Calculated properties

CsTl2TaO4 (space group Imm2, #44) by r2SCAN => mean Bader basin volume (Cs) 37.6 Å³, mean Bader basin volume (Tl) 33.3 Å³, mean Bader basin volume (Ta) 12.5 Å³, mean Bader basin volume (O) 18.5 Å³
InSn4Bi (space group C2/m) by r2SCAN => mean Bader basin volume (In) 24.5 Å³, mean Bader basin volume (Sn) 28.3 Å³, mean Bader basin volume (Bi) 32.7 Å³
Ba2V3HP6O22 (space group P-1, #2) by r2SCAN+U => mean Bader basin volume (Ba) 25.3 Å³, mean Bader basin volume (V) 7.9 Å³, mean Bader basin volume (H) 1.0 Å³, mean Bader basin volume (P) 2.8 Å³, mean Bader basin volume (O) 15.5 Å³
YPd3As2 (space group C2/m, #12) by r2SCAN => mean Bader basin volume (Y) 15.7 Å³, mean Bader basin volume (Pd) 17.8 Å³, mean Bader basin volume (As) 18.7 Å³
Y8GeBi3Te4 (space group R-3m, #166) by r2SCAN+rVV10 => mean Bader basin volume (Y) 17.2 Å³, mean Bader basin volume (Ge) 37.4 Å³, mean Bader basin volume (Bi) 42.9 Å³, mean Bader basin volume (Te) 42.0 Å³
Cs3Pb2CeSe6 (space group C2/m, #12) by r2SCAN+rVV10 => mean Bader basin volume (Cs) 38.2 Å³, mean Bader basin volume (Pb) 25.5 Å³, mean Bader basin volume (Ce) 19.9 Å³, mean Bader basin volume (Se) 37.2 Å³
Y2Rh9B6 (space group P6/mmm, #191) by r2SCAN => mean Bader basin volume (Y) 15.3 Å³, mean Bader basin volume (Rh) 17.1 Å³, mean Bader basin volume (B) 7.4 Å³
ordered PtSn0.5Si0.5 (space group Pmmn, #59) by r2SCAN => mean Bader basin volume (Pt) 21.1 Å³, mean Bader basin volume (Sn) 18.7 Å³, mean Bader basin volume (Si) 10.9 Å³
high tridymite (silicon dioxide) by r2SCAN => mean Bader basin volume (Si) 2.6 Å³, mean Bader basin volume (O) 18.7 Å³
C14H11BrClNO (space group P-1, #2) by r2SCAN+rVV10 => mean Bader basin volume (C) 9.8 Å³, mean Bader basin volume (H) 6.3 Å³, mean Bader basin volume (O) 16.5 Å³, mean Bader basin volume (N) 14.1 Å³, mean Bader basin volume (Br) 38.0 Å³, mean Bader basin volume (Cl) 30.4 Å³
MgCrB14 (space group Imma, #74) by r2SCAN => mean Bader basin volume (Mg) 5.7 Å³, mean Bader basin volume (Cr) 8.3 Å³, mean Bader basin volume (B) 7.8 Å³
Rh4CuAl3 (space group Pmmm, #47) by r2SCAN => mean Bader basin volume (Rh) 19.7 Å³, mean Bader basin volume (Cu) 10.6 Å³, mean Bader basin volume (Al) 5.0 Å³
MgMn2S4 (space group P2/m, #10) by r2SCAN => mean Bader basin volume (Mg) 5.4 Å³, mean Bader basin volume (Mn) 10.4 Å³, mean Bader basin volume (S) 26.0 Å³
Zr4GaC3 (space group P6_3/mmc, #194) by r2SCAN => mean Bader basin volume (Zr) 12.7 Å³, mean Bader basin volume (Ga) 25.4 Å³, mean Bader basin volume (C) 14.8 Å³
BaAg3Au2 (space group P6/mmm) by r2SCAN => mean Bader basin volume (Ba) 26.3 Å³, mean Bader basin volume (Ag) 20.7 Å³, mean Bader basin volume (Au) 23.2 Å³
Zr3AlN (space group Cmcm, #63) by r2SCAN => mean Bader basin volume (Zr) 16.6 Å³, mean Bader basin volume (Al) 25.2 Å³, mean Bader basin volume (N) 12.5 Å³